DFT results

Q: What does PBEsol give for AlH₃ in R-3c, No. 167 (pressure: 3 GPa)?
A: The G_VRH is 54.14 GPa, the Hill-averaged Young's modulus is 120.9 GPa, the C11 is 111.6 GPa, the C12 is 2.15 GPa and the C13 is 28.58 GPa.

Task: estimate the PET-OMAD-S (machine-learned potential) result for ordered RbI₀.₅Br₀.₅ in P4/mmm, No. 123.
Answer: G_VRH 5.92 GPa, Hill-averaged Young's modulus 15.31 GPa, maximum phonon frequency at Γ (simulation cell) 92.40 1/cm, ΔE_mix vs. Fm-3m RbI and Fm-3m RbBr 15.08 meV atom⁻¹, Poisson's ratio (Voigt–Reuss–Hill average) 0.293 and polycrystalline longitudinal elastic wave velocity v_l 2.401 km/s